First-principles data

amorphous BeSiO3 on GaN | r²SCAN with hybrid band edges (remark: a learned potential made the glass; this method failed a lab check: barrier for electrons) | electron injection barrier 4.30 eV
monoclinic Pd$_8$AuAl$_2$ [C2/m] | r²SCAN | L* (CIELAB colour) 82 | CIE 1976 a* coordinate 1 | CIE b* 5 | chroma in the CIE L*a*b* colour space 5
hexagonal Zr$_2$CBi [P6$_3$/mmc] | r²SCAN | worst-axis resistivity scaling figure of merit ρ$_0$ × λ 34.7 ×10⁻¹⁶ Ω m²
rhombohedral Zn$_2$In$_2$O$_5$ [R3m] | r²SCAN | rate of change of the band gap with pressure 19.2 meV/GPa | computed ∂E$_g$/∂(ln V) -2.94 eV | computed hydrostatic deformation potential of the lowest direct gap (dE/d ln V) -2.94 eV | hydrostatic bulk modulus 153 GPa
hexagonal Y$_3$Mg$_3$PtCuZn [P-6] | r²SCAN | worst-axis resistivity scaling figure of merit ρ$_0$ × λ 22.4 ×10⁻¹⁶ Ω m²
CaMnF6 [R-3], at 300 K | r²SCAN+U | 50% thermal conductivity accumulation frequency at 100 nm grain size 45 cm⁻¹ | 90% thermal conductivity accumulation frequency at 100 nm grain size 305 cm⁻¹
Ir2S3 [Pbcn] | r²SCAN | computed E$_{gap}$ 1.1 eV
tetragonal BaMg$_4$Sn$_2$ [P4$_2$/mnm], (110)-oriented surface, Ba$_2$Sn$_2$ termination above 2 Mg and, on the other side, 2 Mg termination above Mg$_2$Sn | r²SCAN | average surface formation energy 0.67 J/m² | average isotropic surface stress (positive = tensile) 0.3 N/m
tetragonal CaIn$_2$Sb [P4/mmm] | HISS | computed E$_{gap}$ 0.0 eV
orthorhombic La$_6$Cu$_3$Ni [Amm2], uniaxially strained by +1% along [010] | PET-OMAD-S (machine-learned potential) | wavenumber of the lowest-lying optical phonon at the Brillouin zone centre (negative if imaginary) -31.10 cm⁻¹
Lu$_3$Si$_5$/F-terminated diamond(111) | r²SCAN with HSE06 band edges (remark: this method failed its lab check) | n-type barrier height 1.19 eV | p-type barrier height 4.11 eV
P-3m1 PtTe2(0001) on R-3m UO2F2(0001) | r²SCAN+rVV10 (remark: this method failed a lab check: work of separation) | interfacial work of separation 0.40 J/m²
orthorhombic BaCaBi$_3$ [Pnna] | r²SCAN+rVV10 | Fermi-level DOS projected onto Ba 5d orbitals (per eV per Ba atom) 0.15 | Fermi-level DOS projected onto Ca 3d orbitals (per eV per Ca atom) 0.092 | Fermi-level DOS projected onto Bi 6s orbitals (per eV per Bi atom) 0.024 | Fermi-level DOS projected onto Bi 6p orbitals (per eV per Bi atom) 0.28
tetragonal LaY$_2$Cu$_3$ [P4/mmm] | r²SCAN | mean Bader charge on lanthanum atoms 1.14 e | mean Bader charge on yttrium atoms 1.52 e | mean Bader charge on copper atoms -1.39 e
trigonal TlInPaCl$_6$ [P-31c] | r²SCAN+rVV10 | main component V$_{zz}$ of the EFG tensor at Tl 6.12 ×10²¹ V/m² | electric field gradient asymmetry η at the thallium nucleus 0.00 | main component V$_{zz}$ of the EFG tensor at In 2.04 ×10²¹ V/m² | electric field gradient asymmetry η at the indium nucleus 0.00 | absolute value of the nuclear quadrupole coupling constant of indium 38.0 MHz | highest nuclear quadrupole resonance frequency of indium 6.34 MHz
MnGa4 [Im-3m], dilute Cu solute | r²SCAN (remark: it replaces Ga) | ΔH$_{soln}$ (at solute saturation) 0.67 eV | relaxation volume ΔV$_{rel}$ -3.2 Å³ per solute atom
cubic SnAgGe [F-43m], fixed SnPtGe cell | LDA | wavenumber of the lowest-lying optical phonon at the Brillouin zone centre (negative if imaginary) 131.9 cm⁻¹
trigonal TlBiCdCl$_6$ [P-31c] | r²SCAN+rVV10 shifted to the HSE06 gap | refractive index in the long-wavelength limit 1.95 | clamped-ion dielectric permittivity ε(∞) 3.80 | index of refraction n for 589 nm light 2.02 | static electronic birefringence 0.017 | birefringence (λ = 589 nm) 0.017 | ν$_d$ 20
monoclinic Ag$_5$BrCl$_5$ [C2/m] | r²SCAN | mean Bader charge on silver atoms 0.66 e | mean Bader charge on bromine atoms -0.45 e | mean Bader charge on chlorine atoms -0.57 e
P6/mmm FeSn(0001) on F-43m AlSb(111)B | r²SCAN+rVV10 with HSE06 band edges (remark: this method failed a lab check: a barrier's change between two metals on one substrate) | n-type barrier height 1.07 eV | p-type barrier height 0.485 eV
orthorhombic Y$_2$ZnS$_4$ [Pnma], point defect Zn$_{\mathrm{Y}}$, under growth conditions most conducive to the defect, on the 4a site at (0, 0, 0) | r²SCAN with HSE06 band edges | defect formation enthalpy with the Fermi energy at midgap 0.96 eV
monoclinic Ca$_2$Ge$_3$O$_8$ [C2/m], point defect Ge$_{\mathrm{Ca}}$ | HSE06 (remark: further charges may be stable) | double donor level (2+/+) above E$_v$ 2.43 eV | double donor level (2+/+) below E$_c$ 2.63 eV | donor level (+/0) above E$_v$ 2.45 eV | donor level (+/0) below E$_c$ 2.61 eV
tetragonal MgCdHg$_2$Se$_4$ [I-42m] | r²SCAN | volume 29 Å3/atom
cubic MnCr$_2$Se$_2$S$_2$ [F-43m], at 600 kelvin | r²SCAN | 50% thermal conductivity accumulation frequency at 100 nm grain size 59 cm⁻¹ | 90% thermal conductivity accumulation frequency at 100 nm grain size 129 cm⁻¹
cubic Y2O3 [Ia-3], electrons | HSE06+SOC | maximum PF/τ at 300 K 2.9 ×10¹⁰ W/(m K² s) | maximum PF/τ at 600 K 7.9 ×10¹⁰ W/(m K² s) | maximum PF/τ at 900 K 14 ×10¹⁰ W/(m K² s)
hexagonal La$_3$AgSiSe$_7$ [P6$_3$] | HSE06 | clamped-ion dielectric permittivity ε(∞) 7.15 | index of refraction (n) 2.67 | birefringence 0.027 | sub-bandgap reflectance 0.208 | α$_{el}$ 50.4 Å³ per formula unit
rhombohedral Ga$_7$Se$_{10}$ [R32] | r²SCAN+rVV10 | energy above the hull (EAH) 3 meV per atom | energy of cohesion 3.53 eV per atom | density 4.98 g/cm³
monoclinic ScSbSe$_3$ [P2$_1$/m] | HSE06 | harmonic average of the effective mass of holes over crystal directions 0.381 m_0
tetragonal TiPd$_6$Bi [P4/mmm] | r²SCAN (remark: metallic, and in good metals electrons carry most of the heat) | ratio of bulk modulus to shear modulus 2.85 | P-wave velocity V$_P$ 4.50 km/s | transverse speed of sound 2.20 km/s | average sound velocity 2.47 km/s | θ$_{Debye}$ 292 K | minimum lattice thermal conductivity 0.78 W/mK
orthorhombic V$_5$Mn$_6$Ge [Cmmm] | r²SCAN+rVV10 (remark: doubtful) | near-Fermi-level density of states (DOS, window half-width ≈ 0.4 eV) 0.467 states/eV per atom | spin polarisation in the vicinity of the Fermi level 25.29 % | largest atomic spin magnetic moment 2.973 μB
monoclinic K$_2$Sc$_2$NpO$_6$ [C2/m] | r²SCAN | computed direct band gap 1.55 eV | computed fundamental gap including spin–orbit effects 1.40 eV
orthorhombic Y$_3$AgS [Pnma] | r²SCAN+rVV10 | NN Y–S separation 2.71 Å | NN Y–Ag separation 2.96 Å